DFT results

## Al3 Ni2 Pd1 Rh3 Zn3 (space group Imm2)
HSE06 results
cell volume V: 310.3 Å³
number of atoms in the cell: 24

## anti-Ruddlesden-Popper Ca4P2O
PET-OMAD-S (machine-learned potential) results
cell volume V (Z = 2): 295.0 Å³

## Ga1 N2 Sb1 Sc4 (space group P-6m2)
MS-PBEl results
cell volume V (Z = 1): 132.6 Å³

## Ge5 Pb2 Si1 Sn2 (space group C2)
PBEsol results
cell volume V: 559.2 Å³
number of atoms in the cell: 20

## Sr2SiO4 (space group Fddd)
r2SCAN results
cell volume V: 845.5 Å³
number of formula units Z: 8

## BaSbO3 (space group R-3)
r2SCAN results
cell volume V (hexagonal axes, Z = 6): 457.8 Å³

## rock-salt LaS (space group Fm-3m)
PET-OMat-S (machine-learned potential) results
cell volume V: 203.1 Å³
number of atoms in the cell: 8

## NdCoSi (space group P4/nmm)
r2SCAN results
cell volume V: 117.0 Å³
number of atoms in the cell: 6

## Cs1 Ni2 P2 (space group C2/m)
r2SCAN results
cell volume V (Z = 2): 212.2 Å³
volume per atom: 21.22 Å³

## Ca2 Cu1 Zn6 (space group P-3m1)
PBEsol results
cell volume V (9 atoms): 157.0 Å³

## Ag1 O6 Sb3 (space group P2/m)
MS-B86bl results
cell volume V (10 atoms): 161.0 Å³

## Be3 Mg1 O4 (space group I-42m)
r²SCAN+rVV10 results
cell volume V (16 atoms): 126.2 Å³

## Ni1 Pm6 S14 Si2 (space group P3)
r2SCAN results
cell volume V (23 atoms): 502.1 Å³

## Fe1 Ga1 O3 (space group Pc)
r2SCAN results
cell volume V (40 atoms): 415.6 Å³

## hexagonal WC (space group P-6m2)
SCAN results
cell volume V: 20.58 Å³
number of formula units Z: 1

## SrCa6Ir (space group C2/c)
r2SCAN results
cell volume V: 1299 Å³
number of formula units Z: 4